First-principles data

compound  symmetry  theory  result
Ta6Mo  #148  PET-OMAD-S (machine-learned potential)  unit cell volume (hexagonal axes) 363.1 Å³; number of formula units Z 3
KMnCl3  #62  DFT (r2SCAN)  unit cell volume 488.6 Å³; number of atoms in the cell 20
Al2Zr2Zn  I4/mmm  DFT (r2SCAN)  unit-cell volume 181.4 Å³; number of atoms in the cell 10
Sr3Fe4O8Cl2  #12  DFT (r2SCAN)  volume of the conventional unit cell (Z = 2) 530.7 Å³
Sr4Pd3Zn  #25  r2SCAN+rVV10  conventional cell volume (8 atoms) 222.0 Å³
ordered Ga0.5Al1.5O3  #146  HSEsol  unit cell volume (hexagonal axes, 30 atoms) 257.7 Å³
AlGaP2  #115  DFT (PBE)  unit cell volume 83.55 Å³; number of formula units Z 1; volume per atom 20.89 Å³
PbCdSe2  #160  DFT (LDA)  unit cell volume (hexagonal axes, 12 atoms) 342.4 Å³; volume per atom 28.53 Å³
Sr2CoMnO5  #123  revPBE  cell volume 116.9 Å³; number of atoms in the cell 9
HfTi3P5  #8  PET-MAD-S 1.6 (machine-learned potential)  unit cell volume 311.4 Å³; number of atoms in the cell 18; volume per atom 17.30 Å³
CsK2Zn3As3  Cm  HSEsol  unit-cell volume (18 atoms) 493.9 Å³
Ba3V2O8  #12  DFT (r2SCAN)  cell volume (Z = 2) 413.4 Å³; volume per atom 15.90 Å³
Ni2AgZn9  #123  DFT (r2SCAN)  cell volume V (12 atoms) 159.7 Å³
Cd3Hg3S5Se  Cm  DFT (LDA)  unit-cell volume 603.0 Å³; number of formula units Z 2; volume per atom 25.13 Å³
Al7O9N  #12  DFT (r2SCAN)  conventional cell volume 680.0 Å³; number of formula units Z 4
NbWGe2Si2  Cmmm  DFT (r2SCAN)  unit cell volume (12 atoms) 177.5 Å³
Ti2AuN  #129  DFT (r2SCAN)  unit cell volume (Z = 2) 107.1 Å³; volume per atom 13.39 Å³
ordered Hf0.25Zr0.75  #194  DFT (PBEsol)  unit cell volume 178.0 Å³; number of atoms in the cell 8; volume per atom 22.24 Å³
CsCuCdS2  #8  DFT (r2SCAN)  volume of the unit cell (Z = 2) 255.0 Å³; volume per atom 25.50 Å³
Sn8Si(SCN)7NSF8  #8  HSE06+D3  volume of the unit cell (80 atoms) 1559 Å³
CaLiLuIn  #216  DFT (r2SCAN)  volume of the conventional unit cell 415.7 Å³; number of atoms in the cell 16
C  #227  MACE-MPA-0 (machine-learned potential)  volume of the unit cell (8 atoms) 45.80 Å³; volume per atom 5.725 Å³
Ba2PtPdPb4  Amm2  DFT (r2SCAN)  volume of the unit cell 462.8 Å³; number of formula units Z 2
PbPtF8  #1  DFT (r2SCAN)  unit-cell volume 132.3 Å³; number of atoms in the cell 10